Computed values

With r²SCAN+rVV10, from the optical spectrum, we obtain for tetragonal Y5Bi4Se (space group I4/m) a plasma energy of the free electrons of 3.10 eV. Calculations on a neutral S vacancy (VS) (site 3 of 10) in monoclinic NbW4S10 (space group Cm) (30-atom supercell) with r²SCAN+D3(BJ) yield a density of states within about 0.4 eV of the Fermi level of 0.248 states/eV per atom. With r2SCAN meta-GGA, we obtain for Au on Si's site next to S on Si's site in diamond cubic Si (space group Fd-3m) a transition level above valence band (+1/0) of 0.35 eV and a transition level above valence band (0/-1) of 0.76 eV. Calculations on La-site Mg (MgLa) in hexagonal La3CoWO6S3 (space group P63/m) with r²SCAN with HSE06 band edges (remark: further charges may be stable) yield a unpaired electrons (charge 0) of 1 and a unpaired electrons (charge -1) of 0.00. With r2SCAN meta-GGA, we obtain for cubic HfTi3N4 (space group Pm-3m) a mean linear thermal expansion (1000 K) of 10.2 ppm/K and a mean linear thermal expansion (1300 K) of 10.4 ppm/K. With r2SCAN meta-GGA, we obtain for rhombohedral Hf2Fe9Al8 (space group R-3m) a magnetic moment of 0.00 μB/atom. Calculations on cubic Fr2RbMoF6 (space group Fm-3m) with r²SCAN+U yield a mean Bader charge (Fr) of 0.94 e, a mean Bader charge (Rb) of 0.90 e, a mean Bader charge (Mo) of 2.14 e and a mean Bader charge (F) of -0.82 e. Calculations on tetragonal AgInBr4 (space group P-42c) with r²SCAN+rVV10 shifted to the HSE06 gap yield a refractive index at 589 nm (across c) of 1.96 and a refractive index at 589 nm (along c) of 1.97. Calculations on cubic BaCaHfZrO6 (space group F-43m) with r2SCAN meta-GGA yield a gap slope with pressure of 13.9 meV/GPa, a calculated gap slope with log volume of -2.36 eV, a calculated least direct gap slope with log volume of -2.36 eV and a hydrostatic bulk modulus of 170 GPa. With r2SCAN meta-GGA, we obtain for tetragonal TiGeTe (space group P4/nmm) a formation energy of -0.62 eV/atom. With r2SCAN meta-GGA, we obtain for tetragonal CrRu4Al3 (space group I4/mmm) a colour CIELAB (L*) of 83, a colour CIELAB (a*) of -1, a colour CIELAB (b*) of 2 and a colour CIELAB (C*) of 2. In experiments on unstrained BeO (bromellite, P63mc), the refractive index is 1.725. In experiments on unstrained BeO (wurtzite, P63mc), the electronic permittivity is 2.95. With r2SCAN meta-GGA, we obtain for alpha-BeO (applied [1-100]–[11-20] shear of +4.5%) a lowest optical phonon at the zone centre (negative if imaginary) of 334.0 cm⁻¹, a mean electronic relative permittivity of 2.951 and a long-wavelength refractive index (mean over directions) of 1.718.